{"formula": "Zn₄V₂O₉", "sg": "#4", "case": "Cl at the O position, position 2a, x/a = 0.01, y/b = 0.18, z/c = 0.08", "xc": "r²SCAN with HSE06 band edges", "remark": "further charges may be stable", "PL band width W(300 K) for hole capture by the 0 state [eV]": 0.65}